Simulation summary

Ni2GeSi (Pmn21)
functional: PET-OMat-S (machine-learned potential)
conventional cell volume: 102.9 Å³
number of atoms in the cell: 8
volume per atom: 12.87 Å³

NaHgN₃O₆ (R3)
functional: r2SCAN meta-GGA
volume of the conventional unit cell (hexagonal axes, Z = 3): 479.5 Å³

Ca2Sn3O8 (C2/m)
functional: B3LYP
cell volume: 369.6 Å³
number of formula units Z: 2

AuCd (P-3)
functional: r2SCAN meta-GGA
conventional cell volume: 338.9 Å³
number of atoms in the cell: 18

SrLiP (P6₃/mmc)
functional: DFT (PBEsol)
unit cell volume: 129.4 Å³
number of atoms in the cell: 6
volume per atom: 21.57 Å³

Ti3Co2Pd2As4 (Pm)
functional: r2SCAN meta-GGA
cell volume V: 170.5 Å³
number of atoms in the cell: 11

AgPS3 (C2/m)
functional: r2SCAN meta-GGA
unit cell volume: 445.4 Å³
number of formula units Z: 4

InGaC₃N₆ (R3c)
functional: r2SCAN meta-GGA
conventional cell volume (hexagonal axes): 836.9 Å³
number of atoms in the cell: 66

YPtCu (Cmcm)
functional: r2SCAN meta-GGA
unit cell volume (Z = 4): 223.3 Å³

KBaI₃ (P4/mbm)
functional: PET-OMat-S+D3(BJ) (machine-learned potential)
unit cell volume (10 atoms): 533.7 Å³

ZrTi2VSi4 (Pmmm)
functional: PET-OMAD-S (machine-learned potential)
cell volume V: 116.7 Å³
number of atoms in the cell: 8

GeTa₂O₆ (C2/c)
functional: r2SCANh
unit-cell volume: 450.4 Å³
number of formula units Z: 4
volume per atom: 12.51 Å³

NbMoSSe₃ (P3m1)
functional: GFN1-xTB (tight binding)
remark: doubtful: it relaxed to a cell whose proportions differ from the given one's by over 8%
volume of the conventional unit cell (Z = 1): 109.5 Å³

Pb₈RhGe₇F₄₈ (P-1)
functional: PBE0
unit cell volume: 1117 Å³
number of formula units Z: 1

SnSe₂O₆ (Pa-3)
functional: r2SCAN meta-GGA
volume of the conventional unit cell: 557.7 Å³
number of formula units Z: 4

InGa₂AlSb₄ (I-4)
functional: r2SCAN+SOC
cell volume: 487.5 Å³
number of atoms in the cell: 16